RbBeCl3 in Cmc21 by PET-OMat-S (machine-learned potential) => cell volume (20 atoms) 587.3 Å³, volume per atom 29.37 Å³
tetragonal Pt4Ag6LiAu in I4/mmm by MACE-MPA-0 (machine-learned potential) => cell volume 400.9 Å³, number of atoms in the cell 24
cubic Tl2SnI6 in Fm-3m by SevenNet-l3i5 (machine-learned potential) => cell volume 1575 Å³, number of atoms in the cell 36, volume per atom 43.75 Å³
zinc-blende titanium carbide in F-43m by optB88-vdW => cell volume 105.7 Å³, number of formula units Z 4
Sc3Zn9Al2 in Immm by r2SCAN => cell volume 454.7 Å³, number of atoms in the cell 28, volume per atom 16.24 Å³
hexagonal FeTaN2 in P-6m2 by PBE => cell volume 41.15 Å³, number of atoms in the cell 4, volume per atom 10.29 Å³
tetragonal NbW4Ir5 in P4/mmm by r2SCAN => cell volume (10 atoms) 150.7 Å³
Al8AsP3Sb4 in I-4m2 by PBEsol => cell volume (32 atoms) 797.2 Å³
TlAgInCl6 in C2 by r²SCAN+rVV10 => cell volume 512.3 Å³, number of formula units Z 2
Ruddlesden-Popper barium orthostannate in I4/mmm by vdW-DF-C09 => cell volume (14 atoms) 232.1 Å³
orthorhombic Zr4N4AtI3 in Pmm2 by PET-MAD-S 1.6+D3(BJ) (machine-learned potential) => cell volume (12 atoms) 292.3 Å³
orthorhombic barium chloride by r2SCAN => cell volume 354.5 Å³, number of formula units Z 4, volume per atom 29.54 Å³
In3AlP3As in Pmmm by PET-MAD-S 1.6 (machine-learned potential) => cell volume 161.4 Å³, number of atoms in the cell 8
cubic ZnFe5O8 in F-43m by r2SCAN => cell volume (56 atoms) 591.4 Å³
monoclinic Bi4SeS5 in C2/m by r²SCAN+rVV10 => cell volume 561.8 Å³, number of formula units Z 2
rhombohedral phosphorus triiodide (PI3) in R-3 by LDA (remark: doubtful: this method may have relaxed the cell to another structure than the given one) => cell volume (hexagonal axes, 24 atoms) 790.8 Å³
monoclinic K2V2O5 in Cc by r²SCAN+U => cell volume (Z = 4) 571.0 Å³, volume per atom 15.86 Å³
RbBaGdH6 in P-3 by r2SCAN => cell volume (18 atoms) 322.4 Å³
tetragonal CePd2GeSi in I4mm by r2SCAN => cell volume (Z = 2) 183.8 Å³
monoclinic NiB2S4O16 in C2/c by r²SCAN+U => cell volume (92 atoms) 1077 Å³, volume per atom 11.71 Å³
monoclinic lithium magnesium borate (LiMgBO3) in C2/c by r²SCAN+rVV10 => cell volume (Z = 4) 212.5 Å³, volume per atom 8.854 Å³
C15 ZrMo2 by r2SCAN => cell volume 438.5 Å³, number of atoms in the cell 24
V(NH3)O2F in Pc by r²SCAN+D4 => cell volume (16 atoms) 143.5 Å³, volume per atom 8.970 Å³
orthorhombic BaCu2InS4 in I222 by r2SCAN => cell volume (16 atoms) 356.7 Å³, volume per atom 22.29 Å³
orthorhombic Hg5S3SeTe in Imm2 by r2SCAN => cell volume 572.1 Å³, number of formula units Z 2
orthorhombic B3N2P in Imm2 by GFN1-xTB (tight binding) => cell volume 93.41 Å³, number of atoms in the cell 12
tetragonal Pd2Co3Pt2Ni in I-4m2 by PET-OMat-S (machine-learned potential) => cell volume (Z = 2) 213.0 Å³, volume per atom 13.32 Å³
orthorhombic Zr2GaSi3 in Pmma by r2SCAN => cell volume (12 atoms) 204.6 Å³
tetragonal CeAlGe in I4_1md by SevenNet-l3i5 (machine-learned potential) => cell volume 268.2 Å³, number of atoms in the cell 12
tetragonal MgCdNi4O8 in I-4m2 by PBE => cell volume (28 atoms) 301.0 Å³
cubic Sr8N4O in F-43m by MACE-MPA-0+D3(BJ) (machine-learned potential) => cell volume (Z = 4) 1251 Å³
tetragonal VSiSb in P4/nmm by PBEsol => cell volume (Z = 2) 96.14 Å³, volume per atom 16.02 Å³